Ti2Pd3Ag [P4/mmm]
functional: DFT-r2SCAN
small-sphere absorption in water over the 400–700 nm range: 15 μm²/μm³
small-sphere absorption in water over the 700–1350 nm range: 6.4 μm²/μm³

BaNi₂Cu [R3̄m, rhombohedral]
functional: DFT-r2SCAN
small-sphere absorption in water over the 400–700 nm range: 21 μm²/μm³
small-sphere absorption in water over the 700–1350 nm range: 5.5 μm²/μm³

Mg3RhAg [Cmcm]
functional: DFT-r2SCAN
small-sphere absorption in water over the 400–700 nm range: 22 μm²/μm³
small-sphere absorption in water over the 700–1350 nm range: 4.6 μm²/μm³

V₂MoRh [P4/mmm, tetragonal]
functional: DFT-r2SCAN
small-sphere absorption in water over the 400–700 nm range: 9.3 μm²/μm³
small-sphere absorption in water over the 700–1350 nm range: 2.5 μm²/μm³

WRhPt [Imm2]
functional: DFT-r2SCAN
small-sphere absorption in water over the 400–700 nm range: 7.1 μm²/μm³
small-sphere absorption in water over the 700–1350 nm range: 3.3 μm²/μm³

SmGa [Cmcm, orthorhombic]
functional: DFT-r2SCAN
small-sphere absorption in water over the 400–700 nm range: 17 μm²/μm³
small-sphere absorption in water over the 700–1350 nm range: 7.3 μm²/μm³

Sc6Ga2CO [P4/mmm]
functional: DFT-r2SCAN
small-sphere absorption in water over the 400–700 nm range: 14 μm²/μm³
small-sphere absorption in water over the 700–1350 nm range: 2.8 μm²/μm³

PdCu₂Zn₂ [Immm, orthorhombic]
functional: DFT-r2SCAN
small-sphere absorption in water over the 400–700 nm range: 24 μm²/μm³
small-sphere absorption in water over the 700–1350 nm range: 3.4 μm²/μm³

ordered Hf₀.₅Zr₀.₅In [P4/mmm, tetragonal]
functional: DFT-r2SCAN
small-sphere absorption in water over the 400–700 nm range: 14 μm²/μm³
small-sphere absorption in water over the 700–1350 nm range: 6.8 μm²/μm³

Cu₄Au [I4/m, tetragonal]
functional: DFT-r2SCAN
small-sphere absorption in water over the 400–700 nm range: 28 μm²/μm³
small-sphere absorption in water over the 700–1350 nm range: 1.7 μm²/μm³

Sc₂GeN [R3̄m, rhombohedral]
functional: DFT-r2SCAN
small-sphere absorption in water over the 400–700 nm range: 17 μm²/μm³
small-sphere absorption in water over the 700–1350 nm range: 5.8 μm²/μm³

Ti₃SnO [Pm3̄m, cubic]
functional: DFT-r2SCAN
small-sphere absorption in water over the 400–700 nm range: 18 μm²/μm³
small-sphere absorption in water over the 700–1350 nm range: 3.7 μm²/μm³

Pd₃PtSi₄ [Pm, monoclinic]
functional: DFT-r2SCAN
small-sphere absorption in water over the 400–700 nm range: 13 μm²/μm³
small-sphere absorption in water over the 700–1350 nm range: 8.3 μm²/μm³

Pt₂CuIn [P4/mmm, tetragonal]
functional: DFT-r2SCAN
small-sphere absorption in water over the 400–700 nm range: 18 μm²/μm³
small-sphere absorption in water over the 700–1350 nm range: 4.8 μm²/μm³

La₂Cu₂In [Cmmm, orthorhombic]
functional: DFT-r2SCAN
small-sphere absorption in water over the 400–700 nm range: 22 μm²/μm³
small-sphere absorption in water over the 700–1350 nm range: 6.7 μm²/μm³

NiRh2 [Immm]
functional: DFT-r2SCAN
small-sphere absorption in water over the 400–700 nm range: 8.4 μm²/μm³
small-sphere absorption in water over the 700–1350 nm range: 1.9 μm²/μm³

Fe₆RhPt [P4/mmm, tetragonal]
functional: DFT-r2SCAN
small-sphere absorption in water over the 400–700 nm range: 15 μm²/μm³
small-sphere absorption in water over the 700–1350 nm range: 5.0 μm²/μm³

Ba2Cu4BiSb3 [P-4m2]
functional: DFT-r2SCAN
small-sphere absorption in water over the 400–700 nm range: 13 μm²/μm³
small-sphere absorption in water over the 700–1350 nm range: 10 μm²/μm³

Ag₂Te₃ [R3̄m, rhombohedral]
functional: r²SCAN+rVV10
small-sphere absorption in water over the 400–700 nm range: 23 μm²/μm³
small-sphere absorption in water over the 700–1350 nm range: 2.7 μm²/μm³

ordered Zr₀.₂₅Ti₀.₇₅Pd₃ [P4/mmm, tetragonal]
functional: DFT-r2SCAN
small-sphere absorption in water over the 400–700 nm range: 8.1 μm²/μm³
small-sphere absorption in water over the 700–1350 nm range: 1.8 μm²/μm³

CaCoGe2 [Cmcm]
functional: DFT-r2SCAN
small-sphere absorption in water over the 400–700 nm range: 16 μm²/μm³
small-sphere absorption in water over the 700–1350 nm range: 7.6 μm²/μm³

Ni₃Be₂Si₂ [R3m, rhombohedral]
functional: DFT-r2SCAN
small-sphere absorption in water over the 400–700 nm range: 25 μm²/μm³
small-sphere absorption in water over the 700–1350 nm range: 5.9 μm²/μm³

Er₃Pd₂₀P₆ [Fm3̄m, cubic]
functional: DFT-r2SCAN
small-sphere absorption in water over the 400–700 nm range: 19 μm²/μm³
small-sphere absorption in water over the 700–1350 nm range: 5.8 μm²/μm³

Y₄Au₂Zn [R3̄m, rhombohedral]
functional: DFT-r2SCAN
small-sphere absorption in water over the 400–700 nm range: 26 μm²/μm³
small-sphere absorption in water over the 700–1350 nm range: 7.5 μm²/μm³

BaZn₉Al₂ [I4₁/amd, tetragonal]
functional: DFT-r2SCAN
small-sphere absorption in water over the 400–700 nm range: 8.5 μm²/μm³
small-sphere absorption in water over the 700–1350 nm range: 2.5 μm²/μm³

Sr2Cu4BiSb3 [P-4m2]
functional: DFT-r2SCAN
small-sphere absorption in water over the 400–700 nm range: 12 μm²/μm³
small-sphere absorption in water over the 700–1350 nm range: 9.7 μm²/μm³

Hf₃AuC [Cmcm, orthorhombic]
functional: DFT-r2SCAN
small-sphere absorption in water over the 400–700 nm range: 20 μm²/μm³
small-sphere absorption in water over the 700–1350 nm range: 5.4 μm²/μm³

HfTa₂Ga₂ [P4/mbm, tetragonal]
functional: DFT-r2SCAN
small-sphere absorption in water over the 400–700 nm range: 13 μm²/μm³
small-sphere absorption in water over the 700–1350 nm range: 6.7 μm²/μm³

K₃Pd₃P₂ [R3̄m, rhombohedral]
functional: DFT-r2SCAN
small-sphere absorption in water over the 400–700 nm range: 21 μm²/μm³
small-sphere absorption in water over the 700–1350 nm range: 11 μm²/μm³

ZrTi2ZnN [P4/mmm]
functional: DFT-r2SCAN
small-sphere absorption in water over the 400–700 nm range: 13 μm²/μm³
small-sphere absorption in water over the 700–1350 nm range: 4.7 μm²/μm³

RhTe2S6 [C2/m]
functional: r²SCAN+rVV10
small-sphere absorption in water over the 400–700 nm range: 5.3 μm²/μm³
small-sphere absorption in water over the 700–1350 nm range: 2.6 μm²/μm³

NbRuIrPt [Pmmm, orthorhombic]
functional: DFT-r2SCAN
small-sphere absorption in water over the 400–700 nm range: 6.2 μm²/μm³
small-sphere absorption in water over the 700–1350 nm range: 2.7 μm²/μm³